Q: What does r²SCAN give for strontium lanthanum copper oxide (SrLaCuO₄) [Fmm2]?
A: The volume of the unit cell is 367.8 Å³ and the number of atoms in the cell is 28.

Q: What does r2SCAN+D3(BJ)-ATM give for TiSi3C4 [Cm]?
A: The unit cell volume is 175.0 Å³ and the number of formula units Z is 2.

Task: estimate the MS0 result for beryllium bismuth oxide (BeBiO₃) [R3].
Answer: unit-cell volume (hexagonal axes, Z = 6) 385.3 Å³

Task: estimate the r2SCAN+rVV10 result for C₂InSTi₄ [P6̄m2].
Answer: conventional cell volume (Z = 1) 109.1 Å³ and volume per atom 13.64 Å³

Task: estimate the r2SCAN+rVV10 result for barium protactinium nitride (BaPaN₂) [P4/nmm].
Answer: unit-cell volume 166.8 Å³ and number of formula units Z 2

Task: estimate the r²SCAN result for intermetallic RhCdSn [Fddd].
Answer: unit cell volume 945.1 Å³, number of atoms in the cell 48 and volume per atom 19.69 Å³

Q: What does SevenNet-l3i5 (machine-learned potential) give for HfMo₂O₁₂TiZr₂ [P1]?
A: The conventional cell volume is 205.1 Å³ and the number of formula units Z is 1.

Q: What does HSE06 give for calcium platinum nickel phosphide (Ca₂PtNi₃P₄) [P4̄m2]?
A: The conventional cell volume (10 atoms) is 148.7 Å³ and the volume per atom is 14.87 Å³.

Task: estimate the rVV10 result for CaClO [C2/m].
Answer: cell volume (Z = 4) 234.4 Å³

Task: estimate the PBE+D3(BJ) result for MoSe₃Te₃W₂ [Cm].
Answer: unit cell volume 394.2 Å³ and number of atoms in the cell 18

Task: estimate the r2SCAN+rVV10 result for 1T'-tantalum(IV) telluride [C2/m].
Answer: unit cell volume 480.6 Å³, number of atoms in the cell 18 and volume per atom 26.70 Å³

Task: estimate the PET-OMat-S (machine-learned potential) result for Ge₃Sn [R3m].
Answer: unit-cell volume (hexagonal axes) 325.0 Å³ and number of formula units Z 3

Task: estimate the r2SCAN+rVV10 result for Fe3S4 [R-3m] (remark: doubtful).
Answer: unit cell volume (hexagonal axes, Z = 3) 319.6 Å³

Task: estimate the r2SCAN+rVV10 result for lutetium oxide chloride [P4/nmm].
Answer: unit cell volume 94.80 Å³ and number of atoms in the cell 6

Q: What does HSE06 give for rubidium mercury indium fluoride (RbHgInF₆) [P312]?
A: The conventional cell volume is 181.5 Å³, the number of formula units Z is 1 and the volume per atom is 20.16 Å³.

Q: What does r²SCAN give for Co2MnS4 [P4122]?
A: The unit cell volume (28 atoms) is 447.2 Å³.

Q: What does r2SCAN+rVV10 give for BeCsSbSe₃ [Cmc2₁]?
A: The unit-cell volume (24 atoms) is 686.9 Å³.

Q: What does r2SCAN+rVV10 give for manganese chromium oxide (Mn₂CrO₆) [C2/m]?
A: The unit-cell volume (36 atoms) is 331.2 Å³.

Task: estimate the PBE result for CuNiAl [Pmmm].
Answer: unit cell volume (Z = 1) 43.64 Å³

Q: What does PBEsol give for Pb₂S₃Sn₄Te₃ [P2/m]?
A: The unit-cell volume is 342.4 Å³, the number of formula units Z is 1 and the volume per atom is 28.53 Å³.

Task: estimate the r2SCAN+rVV10 result for rock-salt NaCl [Fm-3m].
Answer: unit cell volume 170.6 Å³ and number of formula units Z 4

Q: What does PBEsol give for NaO₈P₃ [C2/m]?
A: The unit cell volume is 270.4 Å³ and the number of formula units Z is 2.

Q: What does N12 give for barium metatantalate [Pbam]?
A: The volume of the conventional unit cell is 245.4 Å³ and the number of formula units Z is 2.

Task: estimate the r2SCAN+rVV10+SOC result for LaIn2N3 [P-3m1].
Answer: unit cell volume (Z = 1) 85.89 Å³

Q: What does PBEsol give for GaSc2AlN4 [P2/m]?
A: The cell volume V (8 atoms) is 80.79 Å³ and the volume per atom is 10.10 Å³.

Task: estimate the r2SCAN+U result for sodium cadmium plutonium oxide (NaCd₂PuO₆) [R3].
Answer: unit cell volume (hexagonal axes, 30 atoms) 412.8 Å³

Q: What does r²SCAN give for sodium beryllium antimonide (NaBeSb) [P2₁3]?
A: The cell volume V (12 atoms) is 287.5 Å³ and the volume per atom is 23.96 Å³.

Task: estimate the EAM (force field) result for Fe2Co2PtNi [P4/mmm].
Answer: cell volume (6 atoms) 69.21 Å³

Q: What does PBEsol give for intermetallic NbMoAl₆ [C2/m]?
A: The unit cell volume (16 atoms) is 244.1 Å³.

Q: What does PBEsol give for CaO₆Sc₂Si [Cc]?
A: The volume of the conventional unit cell (40 atoms) is 496.3 Å³ and the volume per atom is 12.41 Å³.

Task: estimate the PBEsol result for Cd4ZnSeS4 [Cm].
Answer: unit cell volume 480.5 Å³ and number of formula units Z 2

Task: estimate the r2SCAN+rVV10 result for RbMn4AsS3 [Amm2].
Answer: unit cell volume 457.6 Å³ and number of atoms in the cell 18